First-principles data

r2SCAN run on BaPdCuSi₂ (space group I4̄m2, tetragonal) finished: average partial charge on barium by Bader partitioning = 1.23 e, average partial charge on palladium by Bader partitioning = -0.73 e, average partial charge on copper by Bader partitioning = -0.13 e, average partial charge on silicon by Bader partitioning = -0.18 e
PBEsol+DMFT at 600 K with a fixed double counting, paramagnetic run on Mn₂Ge (space group P6₃/mmc, hexagonal) finished: paramagnetic DMFT band gap = 0.0 eV, largest single-axis instantaneous local moment from dynamical mean-field theory = 3.60 μB, largest long-lived local moment of the paramagnet along a single axis from dynamical mean-field theory = 3.42 μB
r2SCAN run on In3GaPAs3 (space group P3m1) finished: wavenumber of the lowest-lying optical phonon at the Brillouin zone centre (negative if imaginary) = 38.82 cm⁻¹
SCAN run on Mo₄V₂C₃ (space group P31m, trigonal) finished: enthalpy of formation = -0.3 eV/atom
r2SCAN run on BaLa₂RuO₇ (space group P2₁/c, monoclinic) finished: average volume per atom = 14 A^3/atom
r²SCAN+rVV10 run on WSnS₂Se₂ (space group Cm, monoclinic) finished: average volume per atom = 23 A^3/atom
HSE06 run on SrCaPd₂CuGe₃ (space group P1, triclinic), +2% [001] uniaxial strain finished: calculated energy band gap = 0.0 eV
HSE06 + SOC run on InGaF₄ (space group C2/c, monoclinic), electron transport finished: absolute Seebeck coefficient S(T = 300 K) at doping level N = 1e+18 cm⁻³ = -410 uV/K, absolute Seebeck coefficient S(T = 300 K) at doping level N = 1e+19 cm⁻³ = -219 uV/K, absolute Seebeck coefficient S(T = 300 K) at doping level N = 1e+20 cm⁻³ = -73 uV/K, absolute Seebeck coefficient S(T = 300 K) at doping level N = 1e+21 cm⁻³ = -54 uV/K
r2SCAN run on ScPd₄Ga₃ (space group R3̄m, rhombohedral) finished: N(EF) = 0.38 per eV per atom
r2SCAN run on orthorhombic Ni₄B₃, T/K = 600 finished: Λ_median of heat-carrying phonons = 14 nm, median group speed of heat-conducting phonon modes = 3.5 km s⁻¹, τ_median of heat-conducting phonons = 3.8 ps
r2SCAN run on InGa₂AlSb₄ (space group I4̄, tetragonal) finished: harmonic average of the effective mass of holes over crystal directions = 0.096 m₀
r2SCAN run on Rh₃Bi₂S₂ (space group C2/m, monoclinic) finished: EFG Vzz (S) = -4.79 ×10²¹ V/m², EFG asymmetry parameter η at the S site = 0.85, magnitude of the S quadrupole coupling constant = 8.03 MHz, highest nuclear quadrupole resonance frequency of sulfur = 4.47 MHz
LDA run on Ti₃Rh (space group Pm3̄m, cubic) finished: enthalpy of formation = -0.3 eV/atom
r2SCAN run on Ho2Ti2O7 (space group Fd-3m) finished: average Bader volume per Ho atom = 12.7 Å3, average Bader volume per Ti atom = 6.8 Å3, average Bader volume per O atom = 12.6 Å3
r2SCAN run on CsNpO4 (space group P4/mmm) finished: energy offset between the first and second valence bands = 0.22 eV
HSE06 + SOC run on Ca₃Al₂P₄ (space group C2/c, monoclinic), electron transport finished: absolute Seebeck coefficient S(T = 600 K) at doping level N = 1e+18 cm⁻³ = -580 uV/K, absolute Seebeck coefficient S(T = 600 K) at doping level N = 1e+19 cm⁻³ = -383 uV/K, absolute Seebeck coefficient S(T = 600 K) at doping level N = 1e+20 cm⁻³ = -199 uV/K, absolute Seebeck coefficient S(T = 600 K) at doping level N = 1e+21 cm⁻³ = -102 uV/K
r2SCAN run on Sr2Ag2Zn15 (space group R-3m) finished: elastic constant C11 = 134 GPa, elastic constant C12 = 47.3 GPa, elastic constant C13 = 41.4 GPa, elastic constant C33 = 134 GPa, elastic constant C44 = 32.4 GPa, elastic constant C14 = -0.2 GPa
r2SCAN run on Ba₃NiZn₃ (space group C2/m, monoclinic) finished: N(EF) = 0.63 per eV per atom
HSE12s run on Ag₃Cu₇ (110) surface (space group P4/mmm, tetragonal), 6.0 Å slab (remark: doubtful: it includes the strain energy of another functional's geometry) finished: surface energy = 1.1 J/m2
r²SCAN+U run on Ag₃MnF₈ (space group R3̄, rhombohedral) finished: bulk modulus K = 66 GPa
HSE06 run on LiLuAg2P2 (space group P-3m1) finished: calculated lowest direct bandgap = 1.288 eV
r²SCAN+rVV10 run on AgAlSiSe₄ (space group I4̄, tetragonal), T/K = 600 finished: 50% quantile of the κL-weighted phonon frequency distribution = 27 cm⁻¹, 90% quantile of the κL-weighted phonon frequency distribution = 106 cm⁻¹
PBEsol run on α-GaN, +2.4% [11̄00] uniaxial strain, lateral dimensions fixed finished: calculated energy band gap = 1.7 eV [lab value: unstrained GaN (hexagonal, P63mc): band gap 3.4 eV]
r²SCAN shifted to the HSE06 gap run on LiGaF₄ (space group Cmmm, orthorhombic) finished: refractive index at 589 nm for light polarized along a = 1.45, nb(589 nm) = 1.43, c-axis refractive index at 589 nm = 1.46